Computed values

orthorhombic BaInSn (Imm2)
functional: DFT-r2SCAN
reflectance trough wavelength: 690 nm
reflectance at the dip: 49 %

Mn2CoSi (I4/mmm)
functional: DFT-r2SCAN
reflectance trough wavelength: 510 nm
reflectance at the dip: 45 %

trigonal Al$_3$CuY$_2$ (P3m1)
functional: DFT-r2SCAN
reflectance trough wavelength: 460 nm
reflectance at the dip: 39 %

rhombohedral Au$_4$BaMg$_2$Zn (R-3m)
functional: DFT-r2SCAN
reflectance trough wavelength: 580 nm
reflectance at the dip: 63 %

tetragonal Ag$_9$GaMg$_2$ (P4/mmm)
functional: DFT-r2SCAN
reflectance trough wavelength: 440 nm
reflectance at the dip: 53 %

cubic CoLa$_3$Mg (Pm-3m)
functional: DFT-r2SCAN
reflectance trough wavelength: 450 nm
reflectance at the dip: 46 %

tetragonal Ca$_2$Ge$_3$Ir$_4$Nb (P-4m2)
functional: DFT-r2SCAN
reflectance trough wavelength: 500 nm
reflectance at the dip: 42 %

monoclinic Au$_3$Pd$_4$Sc$_2$ (C2/m)
functional: DFT-r2SCAN
reflectance trough wavelength: 670 nm
reflectance at the dip: 48 %

tetragonal germanium arsenide
functional: DFT-r2SCAN
reflectance trough wavelength: 620 nm
reflectance at the dip: 56 %

rhombohedral AgAuCa$_4$Pd$_2$ (R-3m)
functional: DFT-r2SCAN
reflectance trough wavelength: 460 nm
reflectance at the dip: 47 %

tetragonal Ge$_4$La$_2$MgZn$_3$ (P-4m2)
functional: DFT-r2SCAN
reflectance trough wavelength: 720 nm
reflectance at the dip: 53 %

orthorhombic calcium ferrate(IV) (Imma)
functional: r2SCAN+U
reflectance trough wavelength: 650 nm
reflectance at the dip: 22 %

rhombohedral Au$_4$CuYZn$_2$ (R-3m)
functional: DFT-r2SCAN
reflectance trough wavelength: 510 nm
reflectance at the dip: 62 %

cubic MoNiTi$_2$ (Fm-3m)
functional: DFT-r2SCAN
reflectance trough wavelength: 550 nm
reflectance at the dip: 52 %

tetragonal Al$_2$Cu$_3$Hf$_2$Pd (P-4m2)
functional: DFT-r2SCAN
reflectance trough wavelength: 430 nm
reflectance at the dip: 36 %

orthorhombic Rh$_2$Ti (Pnma)
functional: DFT-r2SCAN
reflectance trough wavelength: 540 nm
reflectance at the dip: 55 %

tetragonal AgCCoY$_2$ (P4/mmm)
functional: DFT-r2SCAN
reflectance trough wavelength: 690 nm
reflectance at the dip: 40 %

orthorhombic In$_2$Sc$_2$Zn (Amm2)
functional: DFT-r2SCAN
reflectance trough wavelength: 400 nm
reflectance at the dip: 44 %

hexagonal AlHf$_3$ (P6$_3$/mmc)
functional: DFT-r2SCAN
reflectance trough wavelength: 580 nm
reflectance at the dip: 50 %

In12GeBi3 (P4/mmm)
functional: DFT-r2SCAN
reflectance trough wavelength: 600 nm
reflectance at the dip: 79 %

tetragonal Al$_3$MgNi$_2$ (P4/mmm)
functional: DFT-r2SCAN
reflectance trough wavelength: 470 nm
reflectance at the dip: 51 %

orthorhombic Hf$_3$NSc (Pmn2$_1$)
functional: DFT-r2SCAN
reflectance trough wavelength: 560 nm
reflectance at the dip: 48 %

cubic CoRuScZr (F-43m)
functional: DFT-r2SCAN
reflectance trough wavelength: 450 nm
reflectance at the dip: 49 %

tetragonal Ba$_2$GeRh$_2$Si (P4mm)
functional: r2SCAN+rVV10
reflectance trough wavelength: 480 nm
reflectance at the dip: 30 %

tetragonal In$_3$Pd$_4$Y (P4/mmm)
functional: DFT-r2SCAN
reflectance trough wavelength: 600 nm
reflectance at the dip: 43 %

monoclinic InSb$_2$Se (P2$_1$/m)
functional: r2SCAN+rVV10
reflectance trough wavelength: 610 nm
reflectance at the dip: 53 %

Ba3Sr3Pd4 (Amm2)
functional: DFT-r2SCAN
reflectance trough wavelength: 670 nm
reflectance at the dip: 45 %

rhombohedral BaGe$_6$Pd$_{12}$ (R-3m)
functional: DFT-r2SCAN
reflectance trough wavelength: 700 nm
reflectance at the dip: 49 %

rhombohedral As$_2$ScTi (R-3m)
functional: DFT-r2SCAN
reflectance trough wavelength: 530 nm
reflectance at the dip: 41 %

La2Ru3Ge (R-3m)
functional: DFT-r2SCAN
reflectance trough wavelength: 450 nm
reflectance at the dip: 51 %

Sc5MgCu4 (P4/mmm)
functional: DFT-r2SCAN
reflectance trough wavelength: 440 nm
reflectance at the dip: 31 %

tetragonal AlMg$_3$Pt$_{12}$ (P4/mmm)
functional: DFT-r2SCAN
reflectance trough wavelength: 650 nm
reflectance at the dip: 59 %